compound	symmetry	case	theory	result
BaAl2Sb2O7	R32	-	DFT (r2SCAN)	max. EO coefficient rij 1.35 pm/V; max. electro-optic FOM (n³r) 8.19 pm/V; maximum electro-optic figure of merit n³r/ε (ε along the field) 0.90 pm/V
Y₆TeO₁₂	R3̄	at T = 600 K	DFT (r2SCAN)	median mean free path of heat-carrying phonons 19 nm; median vg of heat-carrying phonons 3.5 km s⁻¹; median phonon lifetime (heat-carrying modes) 5.5 ps
Rb2AgAsS4	P-1	-	r2SCAN+rVV10	shear modulus 9.3 GPa; elastic modulus 24.4 GPa; Poisson's ratio 0.31; density 3.65 g/cc; B 20.4 GPa; universal anisotropy 1.6
BaSrTa₂O₇	Immm	-	r2SCAN shifted to the HSE06 gap	RI (long-wavelength limit) 2.02; ε∞ 4.06; n(589 nm) 2.06; long-wavelength Δn 0.033; birefringence at 589 nm 0.031; Abbe number 32